First-principles data

formula, space group, theory, result
La4GeAs2, I-42d, r2SCAN+rVV10, product of resistivity and electron mean free path along the least favourable axis 27.4 ×10⁻¹⁶ Ω m²
Ti8Al3, C2/m, r2SCAN meta-GGA, product of resistivity and electron mean free path along the least favourable axis 58.6 ×10⁻¹⁶ Ω m²
MgAg3Al, P21/c, r2SCAN meta-GGA, product of resistivity and electron mean free path along the least favourable axis 15.5 ×10⁻¹⁶ Ω m²
La6PSe2S3, C2/m, r2SCAN+rVV10, product of resistivity and electron mean free path along the least favourable axis 21.7 ×10⁻¹⁶ Ω m²
Y4Mo2Al3C3, C2/c, r2SCAN meta-GGA, product of resistivity and electron mean free path along the least favourable axis 54.2 ×10⁻¹⁶ Ω m²
BaSrPdSi3, Fmmm, r2SCAN meta-GGA, product of resistivity and electron mean free path along the least favourable axis 65.9 ×10⁻¹⁶ Ω m²
LaMg2Pd2Sn2, R-3m, r2SCAN meta-GGA, product of resistivity and electron mean free path along the least favourable axis 23.8 ×10⁻¹⁶ Ω m²
Y3Sc7Pt4, C2/m, r2SCAN meta-GGA, product of resistivity and electron mean free path along the least favourable axis 35.7 ×10⁻¹⁶ Ω m²; spin polarization of the current 6 %